Computed values

[r2SCAN] SrAu₉Al₃ in C2/m: colour CIELAB (L*) = 86, colour CIELAB (a*) = 0.00, colour CIELAB (b*) = 6, colour CIELAB (C*) = 6
[r2SCAN] Ag₂Au₅Sb in Cmmm: colour CIELAB (L*) = 86, colour CIELAB (a*) = 1, colour CIELAB (b*) = 9, colour CIELAB (C*) = 9
[r2SCAN] Y4GeSi3 in Pmm2: colour CIELAB (L*) = 70, colour CIELAB (a*) = 2, colour CIELAB (b*) = -4, colour CIELAB (C*) = 4
[r2SCAN] Ca4Ga2N in I41/amd: colour CIELAB (L*) = 74, colour CIELAB (a*) = 0.00, colour CIELAB (b*) = 1, colour CIELAB (C*) = 1
[r2SCAN+rVV10] Sr₆Sn₂NSe in Fm3̄m: colour CIELAB (L*) = 66, colour CIELAB (a*) = -2, colour CIELAB (b*) = 0.00, colour CIELAB (C*) = 3
[r2SCAN] Pr₃Al₄Si₆ in P3̄m1: colour CIELAB (L*) = 74, colour CIELAB (a*) = 1, colour CIELAB (b*) = -1, colour CIELAB (C*) = 2
[r2SCAN] Y3AuO in Cmcm: colour CIELAB (L*) = 76, colour CIELAB (a*) = -1, colour CIELAB (b*) = 10, colour CIELAB (C*) = 10
[r2SCAN] Nb₁₄AlSn in P4/mmm: colour CIELAB (L*) = 81, colour CIELAB (a*) = 3, colour CIELAB (b*) = 6, colour CIELAB (C*) = 6
[r2SCAN] MgFeP in P4/nmm: colour CIELAB (L*) = 72, colour CIELAB (a*) = 2, colour CIELAB (b*) = 0.00, colour CIELAB (C*) = 2
[r2SCAN] Ti₆WAl₅ in Cmmm: colour CIELAB (L*) = 79, colour CIELAB (a*) = 0.00, colour CIELAB (b*) = 2, colour CIELAB (C*) = 2
[r2SCAN] Zr₅Ru₄Ir in P4/mmm: colour CIELAB (L*) = 75, colour CIELAB (a*) = 3, colour CIELAB (b*) = 1, colour CIELAB (C*) = 3
[r2SCAN] CaCdPb in P6̄2m: colour CIELAB (L*) = 82, colour CIELAB (a*) = 0.00, colour CIELAB (b*) = 2, colour CIELAB (C*) = 2
[r2SCAN] CuHfZrS₄ in Imma: colour CIELAB (L*) = 67, colour CIELAB (a*) = -5, colour CIELAB (b*) = 8, colour CIELAB (C*) = 9